Calculated properties

Within r²SCAN+rVV10, AlNi6Si (P4/mmm) is found to have a unit-cell volume (Z = 1) of 84.73 Å³ and a volume per atom of 10.59 Å³.
Co2GaGe2 (C2/c) was studied in r2SCAN, where its volume of the conventional unit cell equals 284.8 Å³ and its number of formula units Z equals 4.
Ti2TaSe2Te4 (P3m1) was studied in r²SCAN+rVV10, where its cell volume V equals 239.4 Å³ and its number of atoms in the cell equals 9.
HfSSe (P3m1) was studied in r²SCAN+rVV10, where its cell volume equals 71.20 Å³ and its number of formula units Z equals 1.
AgPd2Rh (P4/mmm) was studied in r2SCAN, where its cell volume (4 atoms) equals 61.12 Å³.
Within LDA, Ag2CuLiCl4 (Fmm2) is found to have a unit-cell volume of 681.9 Å³, a number of atoms in the cell of 32 and a volume per atom of 21.31 Å³.
Ni3N2 (R-3c) was studied in HSE06 (remark: doubtful: it relaxed to a cell whose proportions differ from the given one's by over 8%), where its unit cell volume (hexagonal axes, 30 atoms) equals 281.4 Å³.
BiSrO3 (R-3) was studied in r2SCAN, where its unit cell volume (hexagonal axes, Z = 6) equals 472.5 Å³.